DFT results

At the PBE level, Ga2AlN3 (space group I-4m2) shows a volume of the conventional unit cell of 136.6 Å³ and a number of atoms in the cell of 12.